With r2SCAN+rVV10, we obtain for Ca3Al2Sb4 (space group #58) a VB1–VB2 splitting of 0.18 eV.

With r2SCAN+rVV10, we obtain for CsRbY2Se4 (space group #187) a VB1–VB2 splitting of 0.00 eV.

Calculations on CsRb2TiF7 (space group #127) with r2SCAN yield a VB1–VB2 splitting of 0.00 eV.

With r2SCAN+rVV10, we obtain for C4H8N2O (space group #14) a VB1–VB2 splitting of 0.00 eV.

Calculations on CaP3 (calcium triphosphide) (space group #12) with r2SCAN yield a VB1–VB2 splitting of 0.67 eV.

With r2SCAN+rVV10, we obtain for Hg3In4Cl4 (space group #38) a VB1–VB2 splitting of 0.04 eV.

Calculations on PoF4 (polonium(IV) fluoride) (space group #141) with r2SCAN yield a VB1–VB2 splitting of 0.47 eV.

With r2SCAN+rVV10, we obtain for C14H17NO2 (space group #4) a VB1–VB2 splitting of 0.00 eV.

With r2SCAN+rVV10, we obtain for GeAs2Se4 (space group #166) a VB1–VB2 splitting of 0.27 eV.

With r2SCAN, we obtain for Ba4PdTi2O10 (space group Cmce) a VB1–VB2 splitting of 0.00 eV.

With r2SCAN, we obtain for KBe2AlF8 (space group R-3m) a VB1–VB2 splitting of 0.00 eV.

With r2SCAN+rVV10, we obtain for K2HgSe2 (space group #12) a VB1–VB2 splitting of 0.02 eV.